First-principles data

r2SCAN+D3(BJ) predicts that elemental nitrogen in C222₁ (remark: doubtful: two programs disagree under rev-vdW-DF2) has a conventional cell volume (8 atoms) of 155.9 Å³.
SevenNet-l3i5 (machine-learned potential) gives Zn₅HgSe₃Te₃ in P3m1 a conventional cell volume of 333.8 Å³ and a number of atoms in the cell of 12.
DFT-r2SCAN gives Ba2Cu2Al3 in C2/m a conventional cell volume (14 atoms) of 327.7 Å³ and a volume per atom of 23.41 Å³.
BEEF-vdW gives ordered Hf₀.₂₅Zr₀.₇₅O₂ in P1 a conventional cell volume (12 atoms) of 144.4 Å³.
Stillinger-Weber (force field) predicts that Hg₃Zn₃S₂Se₄ in Cm has a conventional cell volume (Z = 2) of 585.4 Å³.
DFT-r2SCAN gives cadmium pyrosulfate in P2₁/c a conventional cell volume (Z = 4) of 561.2 Å³ and a volume per atom of 14.03 Å³.
SevenNet-l3i5 (machine-learned potential) predicts that Ba2BiTaO6 in C2/m has a conventional cell volume (Z = 2) of 324.8 Å³.
DFT-r2SCAN predicts that Pd₅Cu₂Te in I4/mmm has a conventional cell volume (16 atoms) of 239.4 Å³.
PET-OMat-S (machine-learned potential) predicts that δ-tungsten mononitride has a conventional cell volume (Z = 1) of 20.72 Å³.
r2SCAN+rVV10 predicts that RbAuPo in Pmma has a conventional cell volume of 222.3 Å³, a number of formula units Z of 2 and a volume per atom of 37.05 Å³.
DFT-PBEsol gives ZrNbN₂ in P4/mmm a conventional cell volume of 44.52 Å³, a number of atoms in the cell of 4 and a volume per atom of 11.13 Å³.
DFT-HSE06 gives YRhH₆ in R3̄m a conventional cell volume (hexagonal axes, 24 atoms) of 195.0 Å³ and a volume per atom of 8.127 Å³.
HISS predicts that WCu in P63/mmc has a conventional cell volume of 59.28 Å³ and a number of formula units Z of 2.
rSCAN predicts that L12 TiPd₃ has a conventional cell volume of 59.05 Å³ and a number of atoms in the cell of 4.
DFT-r2SCAN gives Rb₂Ta₃S₆ in Cmc2₁ a conventional cell volume of 984.7 Å³ and a number of atoms in the cell of 44.
PET-OMat-S (machine-learned potential) gives ZrCuGa5 in P4/mmm a conventional cell volume (Z = 1) of 120.8 Å³.
MACE-MPA-0+D3(BJ) (machine-learned potential) predicts that C₄H₁₂CdI₂N₄O₄ in Fdd2 has a conventional cell volume of 2863 Å³ and a number of atoms in the cell of 216.
r2SCAN+rVV10 predicts that NiAlAsSe in P3m1 has a conventional cell volume of 1247 Å³ and a number of atoms in the cell of 68.
r2SCAN+D3(BJ) gives Au₄Ga₄Se₇Te in P3m1 a conventional cell volume of 410.8 Å³ and a number of formula units Z of 1.
PET-MAD-S 1.6 (machine-learned potential) gives Zr4Rh4InGa3 in Imm2 a conventional cell volume (24 atoms) of 417.8 Å³ and a volume per atom of 17.41 Å³.
r2SCAN+rVV10 gives HgMoTe in P6₃/mmc a conventional cell volume of 479.2 Å³ and a number of formula units Z of 6.
PET-OMat-S (machine-learned potential) predicts that orthorhombic NiGe in Pnma has a conventional cell volume of 109.1 Å³ and a number of atoms in the cell of 8.
r2SCAN+rVV10 predicts that Mg₆AsPN₂ in Imm2 has a conventional cell volume of 291.2 Å³, a number of atoms in the cell of 20 and a volume per atom of 14.56 Å³.
DFT-HSE06 predicts that Ta₈Cd in I4/mmm has a conventional cell volume (Z = 2) of 329.9 Å³ and a volume per atom of 18.33 Å³.
DFT-r2SCAN gives AcGaSi in Cmcm a conventional cell volume (Z = 8) of 588.0 Å³ and a volume per atom of 24.50 Å³.
MACE-MPA-0 (machine-learned potential) gives HgPb2I3Cl in Cm a conventional cell volume of 759.9 Å³, a number of formula units Z of 2 and a volume per atom of 54.28 Å³.
HISS+SOC predicts that VZn₃Cu₂ in P4/mmm has a conventional cell volume of 78.33 Å³ and a number of atoms in the cell of 6.
r2SCAN+rVV10 predicts that Al2ZrS5 in C2/m has a conventional cell volume (Z = 16) of 2580 Å³ and a volume per atom of 20.16 Å³.
DFT-PBE gives tantalum monoarsenide in I4₁md a conventional cell volume (8 atoms) of 140.7 Å³ and a volume per atom of 17.59 Å³.
DFT-PBE gives ZnBC in P6̄m2 (remark: doubtful) a conventional cell volume of 29.92 Å³ and a number of formula units Z of 1.
AM05 predicts that CsRbNa₂Cd₂O₄ in Cm has a conventional cell volume of 388.1 Å³ and a number of formula units Z of 2.
DFT-PBEsol predicts that Ni₉ZnP₂ in P4/mmm has a conventional cell volume of 125.2 Å³, a number of formula units Z of 1 and a volume per atom of 10.44 Å³.